DFT results

Formula, Symmetry, Method, Remark, Orientationally averaged effective hole mass (harmonic average) [m_e]
In4GeO8, C2/m, DFT-PBEsol, doubtful, 4.960